1. ZnCdSe4 (P21/c): HSE06 unit cell dimension a 6.480 Å, b 6.503 Å, unit cell dimension c 6.500 Å, crystallographic density Dx 5.986 g/cm3, mean nearest-neighbour distance 2.476 Å, conventional unit-cell parameter β 90.56 degrees